{"formula": "Ru2ZrGa", "sg": "P4/mmm, #123", "xc": "r²SCAN", "Re(ε) at 633 nm": 15, "Im(ε) at 633 nm": 20}
{"formula": "Ca2Rh3As2", "sg": "C2/m, #12", "xc": "r²SCAN", "Re(ε) at 633 nm": -0.60, "Im(ε) at 633 nm": 14}